Simulation summary

## orthorhombic V5FeRu6 in Cmmm, no. 65
r²SCAN results
Bader partial charge averaged over V sites: 1.13 e
Bader partial charge averaged over Fe sites: 0.47 e
Bader partial charge averaged over Ru sites: -1.02 e